First-principles data

Crystal & Space group & Functional & Colour parameter L* & CIELAB a* & CIELAB b* (+ yellow, − blue) & Chroma C* \\
\hline
YbCuAl2 & R-3m & r2SCAN meta-GGA & 80 & 5 & 3 & 5 \\